* LuWO4Cl (space group P-1, No. 2), neutral point defect V_O (site 1 of 4), 28-site supercell, all Δμ = 0 relative to the elemental phases: DFT (PBEsol) formation enthalpy 5.65 eV
* ordered WSe0.5S1.5 (space group Pm, No. 6), neutral point defect V_W, 1b site (0.49, 0.5, 1.0), under W-rich conditions: r²SCAN+rVV10 formation enthalpy 6.37 eV
* Hf3SnSe8 (space group P2/m, No. 10), neutral point defect O_i, 24-site supercell, all Δμ = 0 relative to the elemental phases: MACE-MPA-0+D3(BJ) (machine-learned potential) formation enthalpy -1.90 eV
* Hf3Au5 (space group P4/mmm, No. 123), neutral point defect V_Au (site 3 of 3), supercell size: 32 atoms, chemical potential limit: Au-rich: DFT (r2SCAN) formation enthalpy 1.50 eV
* WRu3Si2 (space group P4/mmm, No. 123), neutral point defect V_W, tungsten chemical potential at its upper limit: DFT (r2SCAN) formation enthalpy 2.70 eV
* Pt6PdNi (space group P4/mmm), neutral Pd-on-Pt antisite (next to 4 Pd and 8 Pt), 32-atom cell, from the pure elements: MACE-MPA-0 (machine-learned potential) formation enthalpy -0.06 eV
* ZnIn2Se4 (space group P-42m, No. 111), neutral point defect Zn_In, 28-site supercell, all Δμ = 0 relative to the elemental phases: DFT (PBEsol) formation enthalpy 0.92 eV
* NaBe4As3 (space group R-3m, No. 166), neutral point defect V_As (4-fold site), 32-site supercell, all Δμ = 0 relative to the elemental phases: hybrid DFT (HSE06) (remark: doubtful: it includes the strain energy of another functional's geometry) formation enthalpy 3.58 eV
* GeSi2 (space group Amm2), neutral Ge vacancy (next to 1 Ge and 3 Si), 36-atom cell, Ge-rich: LAK (remark: doubtful: it includes the strain energy of another functional's geometry) formation enthalpy 4.11 eV
* LaY2AlC (space group P4/mmm, No. 123), neutral point defect Al_La, 40-site supercell, all Δμ = 0 relative to the elemental phases: r²SCAN+SOC formation enthalpy 1.33 eV
* B7P4AsSb2 (space group Cm, No. 8), neutral point defect Li_i, 42-site supercell, all Δμ = 0 relative to the elemental phases: hybrid DFT (HSE06) (remark: doubtful: it includes the strain energy of another functional's geometry) formation enthalpy 1.64 eV
* MnSe (space group R-3m, No. 166), neutral point defect V_Mn (7-fold site), supercell size: 24 atoms, chemical potential limit: Se-rich: DFT (r2SCAN) (remark: not the ground state; doubtful: it includes the strain energy of another functional's geometry) formation enthalpy -1.27 eV
* Zr6Sn2O (space group P4/mnc, No. 128), neutral point defect V_Sn, 36-site supercell, all Δμ = 0 relative to the elemental phases: r²SCAN+SOC formation enthalpy 4.07 eV
* MgCd5Se2Te4 (space group P3m1), neutral Se vacancy (site 1 of 2), 36-atom cell, from the pure elements: DFT (r2SCAN) formation enthalpy 3.28 eV
* Mo2CoNi (space group I4/mmm, No. 139), neutral point defect V_Mo, 32-site supercell, all Δμ = 0 relative to the elemental phases: DFT (PBEsol) formation enthalpy 2.26 eV
* wurtz-stannite Ag2CdGeS4, neutral point defect V_Cd, cadmium chemical potential at its upper limit: DFT (r2SCAN) formation enthalpy 3.00 eV
* Ba3GeO5 (space group I4/mcm, No. 140), neutral point defect V_O, oxygen chemical potential at its upper limit: DFT (r2SCAN) formation enthalpy 4.19 eV
* Ba2CdAs2 (space group Pmmn, No. 59), neutral point defect V_Cd, cadmium chemical potential at its upper limit: DFT (r2SCAN) formation enthalpy 1.60 eV
* Mn4Co11Ga5 (space group R-3m, No. 166), neutral point defect V_Ga, Wyckoff position 6c at (0, 0, 0.3), Ga-rich limit: DFT (r2SCAN) (remark: ends as Co on Ga's site beside a vacancy of Co) formation enthalpy 1.77 eV
* CrRuFeGe (space group R3m, No. 160), neutral point defect Ru_Cr, 32-site supercell, all Δμ = 0 relative to the elemental phases: DFT (r2SCAN) (remark: doubtful) formation enthalpy 1.06 eV
* Ta3GaC2 (space group P63/mmc, No. 194), neutral point defect V_Ga, 48-site supercell, all Δμ = 0 relative to the elemental phases: DFT (PBEsol) formation enthalpy 3.14 eV
* Cd2HgSe3 (space group Cm), neutral Se interstitial, 30-atom cell, from the pure elements: DFT (r2SCAN) formation enthalpy 1.43 eV
* BaGa (space group P63/mmc), neutral Ga interstitial, 24-atom cell, Ba-rich: PET-OMAD-S (machine-learned potential) formation enthalpy 1.00 eV
* Y4HfN4 (space group R-3m, No. 166), neutral point defect V_N, nitrogen chemical potential at its upper limit: DFT (r2SCAN) formation enthalpy 4.22 eV